compound & symmetry & method & result \\
\hline
Ba2RuCoO6 & Fm-3m & SevenNet-0 (machine-learned potential) & volume of the unit cell (Z = 4) 539.3 Å³ \\
H16AsP3F4 & Cm & PBE+D3(BJ) & volume of the unit cell (Z = 2) 1122 Å³ \\
TcSi & P213 & r²SCAN & volume of the unit cell (Z = 4) 106.9 Å³ \\
Li4Co2(PO4)F5 & Cmc2_1, #36 & r2SCAN+U & volume of the unit cell (Z = 4) 663.7 Å³ \\
Cd7S2SeTe4 & R3m & SevenNet-l3i5 (machine-learned potential) & volume of the unit cell (hexagonal axes) 1077 Å³; number of atoms in the cell 42; volume per atom 25.64 Å³ \\
PdCuAl4 & P4/mmm, #123 & MACE-MPA-0 (machine-learned potential) & volume of the unit cell (6 atoms) 102.5 Å³; volume per atom 17.09 Å³ \\
WS2O & P6/mmm, #191 & HSE12s+SOC & volume of the unit cell (Z = 3) 266.8 Å³ \\
Pb6C5Ge & P31m, #157 & r²SCAN & volume of the unit cell (Z = 1) 245.9 Å³ \\
CsV3Se3 & P2_1/m, #11 & r2SCAN+D4 & volume of the unit cell 352.8 Å³; number of atoms in the cell 14 \\
Pb2Nb2O7 pyrochlore & - & PET-MAD-S 1.6 (machine-learned potential) & volume of the unit cell 1234 Å³; number of formula units Z 8 \\
LiMgH3 & R3c & r²SCAN & volume of the unit cell (hexagonal axes) 280.8 Å³; number of formula units Z 6 \\
NaAlSi8(CN2)6N8 & P2, #3 & PBE0 & volume of the unit cell (Z = 1) 485.6 Å³; volume per atom 13.49 Å³ \\
HgLaTe2 & R-3m, #166 & GGA-PBE & volume of the unit cell (hexagonal axes) 429.1 Å³; number of formula units Z 3 \\
YClBr2 & C2/m, #12 & DFT-LDA & volume of the unit cell (16 atoms) 496.1 Å³ \\
AlAsO4 & Pnma, #62 & GGA-PBEsol & volume of the unit cell (24 atoms) 254.4 Å³; volume per atom 10.60 Å³ \\
Pb4ZnS3Se2 & I4mm, #107 & optB88-vdW & volume of the unit cell (Z = 2) 550.8 Å³ \\
CaCu6Ge2 & Cmcm, #63 & r²SCAN & volume of the unit cell 558.7 Å³; number of formula units Z 4 \\
Ni2CuCdN & P4/mmm, #123 & r²SCAN & volume of the unit cell (5 atoms) 57.25 Å³; volume per atom 11.45 Å³ \\
LuBiTe3 & R3m & r2SCAN+rVV10 & volume of the unit cell (hexagonal axes, 15 atoms) 507.6 Å³; volume per atom 33.84 Å³ \\
Pu2O2S & P-3m1, #164 & GGA-PBEsol & volume of the unit cell (5 atoms) 82.28 Å³ \\
PbSi3C2Ge2 & P3m1 & rVV10 & volume of the unit cell 137.4 Å³; number of atoms in the cell 8 \\
NiAs-type VP & P6_3/mmc, #194 & r²SCAN & volume of the unit cell 55.96 Å³; number of formula units Z 2 \\
KSi2 & P6_3/mmc, #194 & r²SCAN & volume of the unit cell 152.2 Å³; number of formula units Z 2 \\
Ta2CrMnCo2 & C2/m, #12 & SevenNet-0 (machine-learned potential) & volume of the unit cell 157.2 Å³; number of atoms in the cell 12 \\